Calculated properties

Q: What does DFT (r2SCAN) give for O<sub>4</sub>STe [Cc, monoclinic]?
A: The largest Pockels coefficient is 27.4 pm/V, the largest n3r is 246 pm/V and the largest n3r over the permittivity along the field is 13.0 pm/V.

Q: What does DFT (r2SCAN) give for GeNb2O6 [R3]?
A: The largest Pockels coefficient is 9.65 pm/V, the largest n3r is 116 pm/V and the largest n3r over the permittivity along the field is 2.37 pm/V.

Task: estimate the r2SCAN and r2SCAN+rVV10 result for MgSb<sub>2</sub>F<sub>12</sub> (magnesium hexafluoroantimonate) [C2, monoclinic].
Answer: largest Pockels coefficient 0.15 pm/V, largest n3r 0.47 pm/V and largest n3r over the permittivity along the field 0.11 pm/V

Q: What does DFT (r2SCAN) give for MgIn2GeO6 [R3]?
A: The largest Pockels coefficient is 2.39 pm/V, the largest n3r is 19.4 pm/V and the largest n3r over the permittivity along the field is 1.42 pm/V.